Computed values

crystal, symmetry, system, functional, remark, result
(Br5)(AsF6), C2/c, -, r2SCAN+rVV10, -, As 4s electron count per atom (filled states) 0.6; VBM-referenced center of mass of the occupied As 4s partial DOS -10.53 eV; As 4p electron count per atom (filled states) 0.9; VBM-referenced center of mass of the occupied As 4p partial DOS -6.76 eV; Br 4p electron count per atom (filled states) 4.7; VBM-referenced center of mass of the occupied Br 4p partial DOS -2.51 eV
Rb2Sb4O11, C2/m, -, r2SCAN, -, E_f -1.68 eV per atom
Ta2W4Nb, R-3m, -, PET-OMat-S (machine-learned potential), without LO-TO splitting, highest phonon wavenumber at q = 0 (without LO–TO splitting) 229 cm^-1
AlGaS2Se, #36, -, HSE06+D3, -, longest Ga–X distance (X = first-shell neighbor) 2.369 Å
PbPaTe, #139, -, r2SCAN+rVV10, -, density 10.85 g cm⁻³; decomposition energy ΔE_d (compound minus competing phases) -47 meV atom⁻¹; E_coh 4.80 eV per atom
MgSnP2O8, #12, "-1.5% equibiaxial strain in (100), other strain components zero", r2SCAN+D3(BJ), -, mean high-frequency relative permittivity 2.899; long-wavelength index of refraction (isotropic average) 1.703
HgBrCl, P21/m, -, r2SCAN+rVV10, -, effective mass of electrons 0.40 m₀
F-43m BeSe(110) on Ibam Ba2ZnAs2(110), -, -, r2SCAN+rVV10, -, work per unit area to separate the interface into two free surfaces 0.335 J/m2; closest atomic contact across the interface 2.16 Å; interface dipole Δ 1.25 eV
Ca6W2N6O, R-3, at 3 GPa, AM05, -, computed bandgap energy 1.19 eV
ordered BeTe0.5Se0.5, #115, electrons, r2SCAN+SOC, -, S at carrier concentration 1e+18 cm⁻³ and T = 300 K -363 uV/K; S at carrier concentration 1e+19 cm⁻³ and T = 300 K -178 uV/K; S at carrier concentration 1e+20 cm⁻³ and T = 300 K -67 uV/K
RbC8, #70, -, r2SCAN+SOC, "The undoped crystal's own electrons and holes change the coefficient by 10 μV/K or more up to 10²¹ per cm³ at 300 K, up to 10²¹ at 600 K and up to 10²¹ at 900 K, and the second set's often at heavier doping and lower temperature too. Those values, of which some even have their sign reversed, hang on the overlap, and on giving electrons and holes the same relaxation time. r2SCAN can close a real gap. HSE06 gives these bands no gap", "σ_c/τ (undoped, 300 K) 21 ×10¹⁸ per Ω m s; σ_c/τ (undoped, 600 K) 21 ×10¹⁸ per Ω m s; σ_c/τ (undoped, 900 K) 20 ×10¹⁸ per Ω m s"
TiN(001) on CaTiO3(100) (orthorhombic perovskite structure), -, -, r2SCAN+rVV10, this method failed a lab check: a work of adhesion's change between two substrates, reversible work per unit area to separate the interface into two free surfaces 1.49 J/m2; interfacial work of adhesion (bounded above by 2γ of the metal) 1.49 J/m2; Young contact angle θ_Y 99 degrees
Bi4TeSe2, R-3m, -, r2SCAN+D4, -, density 8.26 g cm⁻³; decomposition energy ΔE_d (compound minus competing phases) 26 meV atom⁻¹; DOS at E_F 0.02 per eV per atom
Li4RuIrO6, #5, -, r2SCAN, -, electron density-of-states effective mass 7.6 m₀; effective density of states at the conduction band edge at 300 K 5.3e+20 per cm³; spacing of the two lowest conduction bands in the spin channel of the CBM 0.20 eV; hole eff. mass 3.7 m₀; m_h* (DOS) 8.2 m₀; hole effective density of states (Nv) at 300 K 5.9e+20 per cm³
MgMo2O4, #227, -, "r2SCAN+U, for one domain at 0 K", -, magnitude of d_33 along [001] 0.0 pC/N
MgZrN2, #166, -, r2SCAN+SOC, -, thermoelectric power of the undoped crystal at 900 K with density-of-states scattering -743 uV/K
ordered Hg0.5Zn0.5S, #33, -, r2SCAN, -, phonon free energy F_ph(50 K) 32 meV atom⁻¹; phonon free energy F_ph(100 K) 26 meV atom⁻¹; phonon free energy F_ph(200 K) 3 meV atom⁻¹; phonon free energy F_ph(298 K) -29 meV atom⁻¹; phonon free energy F_ph(600 K) -173 meV atom⁻¹; phonon free energy F_ph(1000 K) -421 meV atom⁻¹
δ-MoN, #186, -, r2SCAN, -, volume-specific absorption cross-section σ_abs/V of a small sphere in H₂O (400–700 nm) 13 μm²/μm³; volume-specific absorption cross-section σ_abs/V of a small sphere in H₂O (700–1350 nm) 3.9 μm²/μm³
Pnma Co2Si(100) on C2/c Y2SiO5(20-1), -, -, r2SCAN+rVV10 with HSE06 band edges, this method failed a lab check: a barrier's change between two metals on one substrate, φ_Bn 2.48 eV; φ_Bp 4.08 eV
rhombohedral molybdenum disulfide (0001)/monoclinic tantalum pentoxide (100) interface, -, -, r2SCAN+rVV10, -, work per unit area to separate the interface into two free surfaces 0.39 J/m2; closest atomic contact across the interface 2.98 Å; interface dipole Δ -0.22 eV
Nb6CrRh, #139, -, r2SCAN, -, volume-specific absorption cross-section σ_abs/V of a small sphere in H₂O (400–700 nm) 11 μm²/μm³; volume-specific absorption cross-section σ_abs/V of a small sphere in H₂O (700–1350 nm) 2.9 μm²/μm³
CuZn2, #63, -, r2SCAN, -, "ħω_p (intraband, unscreened) 9.23 eV; minimum Drude plasma frequency over polarization directions 9.16 eV; lowest bulk plasmon energy 12.17 eV; LSPR quality factor −ε′/ε″ (λ = 633 nm) 1.6; α_s (opaque sample) 21 %; visible light transmittance of a 10 nm film 42 %"
Cr3Mn3B4, #38, -, r2SCAN, -, mean atomic volume 9.0 A^3/atom
MnCo3, #194, -2% (0001) biaxial strain, MEAM (force field), -, "total energy per atom referenced to zero strain 9.814 meV atom⁻¹; average in-plane normal stress (+ tensile, − compressive) -7.326 GPa"
TiWNi6, #187, -, r2SCAN, -, computed bandgap energy 0.00 eV
orthorhombic LiVO(PO4), -, "(100) surface, outermost layer O, subsurface O, 2 Li and O, from the bulk band edges", r2SCAN+U, -, surface IP 6.35 eV
Ba3Nb4O13, #15, -, r2SCAN, -, bulk modulus 42 GPa
MnCr2Se3S, #8, at T = 600 K, r2SCAN, -, phonon frequency at which cumulative κ_lat reaches 50% of the total 62 cm^-1; phonon frequency at which cumulative κ_lat reaches 90% of the total 129 cm^-1
Li14MgSi4, #122, -, r2SCAN shifted to the HSE06 gap, -, refractive index for 589 nm light polarised normal to the c axis 4.20; refractive index n_c at 589 nm 4.01
Ta3VN2, #156, -, PET-OMat-S (machine-learned potential), -, modulus of rigidity (Hill average) 85.61 GPa; Hill Young's modulus E_H 230.2 GPa; single-crystal elastic constant C11 367.2 GPa; single-crystal elastic constant C12 162.1 GPa; single-crystal elastic constant C13 193.6 GPa; single-crystal elastic constant C33 396.5 GPa
C6H6AlIO2, #2, at 2 gigapascals, r2SCAN+D3(BJ), doubtful, hole effective mass m_h* harmonically averaged over directions 2.535 m₀
K2NpTe3, C2/m, -, r2SCAN+rVV10, -, mean Bader atomic volume of potassium 22.5 Å³; mean Bader atomic volume of neptunium 22.8 Å³; mean Bader atomic volume of tellurium 52.0 Å³